Calculated properties

## ordered Hg0.2Zn0.8Se0.2Te0.8 in Cm, at 6 GPa
r2SCAN meta-GGA results
harmonic average of the effective mass of holes over crystal directions: 0.380 m_e

## Br6SeTl2 in I4/m
GGA-PBEsol results
remark: doubtful
harmonic average of the effective mass of holes over crystal directions: 1.085 m_e

## HNaS in Aem2, on the lattice of AgHS
r2SCAN+D3(BJ) results
harmonic average of the effective mass of holes over crystal directions: 1.187 m_e

## BiMgO3 in R-3
r2SCAN+D4 results
harmonic average of the effective mass of holes over crystal directions: 1.708 m_e

## Rb3TlCl4 in I4/mmm
r2SCAN meta-GGA results
harmonic average of the effective mass of holes over crystal directions: 0.704 m_e

## AlCdPSe in R3m
GGA-PBEsol results
harmonic average of the effective mass of holes over crystal directions: 0.282 m_e
VRH shear modulus G: 28.40 GPa
VRH-averaged elastic modulus E: 74.76 GPa
elastic stiffness constant C11: 107.6 GPa
elastic stiffness constant C12: 45.08 GPa

## MgRb2Se4Zn2 in C2/m
GGA-PBEsol results
remark: doubtful
harmonic average of the effective mass of holes over crystal directions: 0.547 m_e

## BeNa2S4Sn in I-4
GGA-PBEsol results
harmonic average of the effective mass of holes over crystal directions: 0.628 m_e
VRH shear modulus G: 12.32 GPa
VRH-averaged elastic modulus E: 33.15 GPa
elastic stiffness constant C11: 78.40 GPa
elastic stiffness constant C12: 28.49 GPa

## O2PbSn in Pmn21, 2 + 2 superlattice
DFT-LDA results
harmonic average of the effective mass of holes over crystal directions: 1.099 m_e

## BaKSb in P63/mmc
LMBJ results
harmonic average of the effective mass of holes over crystal directions: 0.245 m_e

## Br3I3Li2Te in Cm
r2SCAN+D3(BJ) results
harmonic average of the effective mass of holes over crystal directions: 0.993 m_e
frequency of the highest optical mode at Γ in the computed cell: 265.6 cm⁻¹
energy relative to the composition-weighted average of Li2TeI6 and Li2TeBr6 in their P-31m forms: 8.261 meV atom⁻¹

## GeLaLuN2O2 in P3m1
MS-PBEl results
harmonic average of the effective mass of holes over crystal directions: 1.701 m_e

## AlPSeSi in P3m1
DFT-LDA results
harmonic average of the effective mass of holes over crystal directions: 0.406 m_e

## Zr2S3Se in C2/m
r2SCAN+rVV10 results
harmonic average of the effective mass of holes over crystal directions: 0.358 m_e

## CaSO4 in I41/a
AM05 results
harmonic average of the effective mass of holes over crystal directions: 4.489 m_e

## ordered CsLiSe0.5S0.5 in P-1
GGA-PBEsol results
remark: doubtful: it relaxed to a cell whose proportions differ from the given one's by over 8%
harmonic average of the effective mass of holes over crystal directions: 1.244 m_e
energy relative to the composition-weighted average of CsLiSe and CsLiS in their Cmcm forms: 1.246 meV atom⁻¹

## ordered MoOI0.5Cl3.5 in P1, at 2 GPa
HSE06 hybrid DFT results
remark: doubtful
harmonic average of the effective mass of holes over crystal directions: 2.135 m_e

## Zn2GeSiN4 in I-42m
SCAN results
harmonic average of the effective mass of holes over crystal directions: 1.229 m_e

## Ag2ZnSc2S5 in Cm
r2SCAN meta-GGA results
remark: doubtful
harmonic average of the effective mass of holes over crystal directions: 1.114 m_e

## Al4As4Ga2NP in Cm
GGA-PBEsol results
remark: doubtful: the gap is so narrow that the bands may be inverted
harmonic average of the effective mass of holes over crystal directions: 0.161 m_e

## MoO8WZr in Cm, at 12 GPa
GGA-PBEsol results
harmonic average of the effective mass of holes over crystal directions: 1.813 m_e

## stibnite S3Sb2, +1.5% shear strain between [001] and [010]
DFT-LDA results
harmonic average of the effective mass of holes over crystal directions: 0.979 m_e

## AlNbO4 in Pnc2
GGA-PBEsol results
remark: doubtful
harmonic average of the effective mass of holes over crystal directions: 1.959 m_e

## SrHN in I4mm
PBEsol+D3(BJ) results
harmonic average of the effective mass of holes over crystal directions: 0.824 m_e